With SevenNet-0 (machine-learned potential), we obtain for CrB-type YGe [Cmcm] a unit cell volume (Z = 4) of 184.5 Å³ and a volume per atom of 23.06 Å³.
Calculations on ScFeAsTe [P3m1, No. 156] with r2SCAN yield a unit cell volume (Z = 1) of 92.68 Å³ and a volume per atom of 23.17 Å³.
Calculations on PbBi2HfO6 [R3, No. 146] with HSE06 yield a unit cell volume (hexagonal axes) of 485.3 Å³ and a number of atoms in the cell of 30.
Calculations on NbMoS2Se2 [P3m1, No. 156] with GFN1-xTB (tight binding) yield a unit cell volume (6 atoms) of 107.6 Å³.
Calculations on Fe2Co3Pt2 [C2/m, No. 12] with r2SCAN yield a unit cell volume (Z = 2) of 178.8 Å³.
Calculations on Na2HgSnS4 [Pmn21] with PBE yield a unit cell volume of 449.0 Å³ and a number of formula units Z of 2.
With PET-OMat-S (machine-learned potential), we obtain for Pt2NiCu3 [C2/m, No. 12] a unit cell volume (Z = 2) of 156.3 Å³.
With HSE06, we obtain for GeSi5C2 [Pmm2] a unit cell volume of 118.5 Å³ and a number of formula units Z of 1.
With MS-PBEl, we obtain for AlSn [P-6m2, No. 187] a unit cell volume of 132.6 Å³ and a number of formula units Z of 3.
Calculations on ScTaN2 [P6_3/mmc, No. 194] with r2SCAN yield a unit cell volume (Z = 2) of 85.76 Å³.
With PBEsol, we obtain for Nb6As5P [P-62m, No. 189] a unit cell volume (12 atoms) of 202.5 Å³ and a volume per atom of 16.87 Å³.
With r²SCAN+D3(BJ)+SOC, we obtain for La2RhAuC [P4/mmm, No. 123] a unit cell volume (Z = 1) of 109.2 Å³.